Computed values

* a-Ga0.9Sn0.1O1.55/4H-SiC interface: dielectric-dependent PBE0 (remark: a learned potential made the glass) calculated insulator gap 4.338 eV
* a-Tm0.9Nb0.1O1.6/Ge interface: dielectric-dependent PBE0 (remark: a learned potential made the glass; this method failed its lab check; 4f levels left out) calculated insulator gap 5.630 eV
* a-Nd2Zn2O5/Si interface: dielectric-dependent PBE0 (remark: a learned potential made the glass; this method failed its lab check; 4f levels left out) calculated insulator gap 4.320 eV
* a-Ho0.9Ga0.1O1.5/GaN interface: dielectric-dependent PBE0 (remark: a learned potential made the glass; 4f levels left out) calculated insulator gap 5.514 eV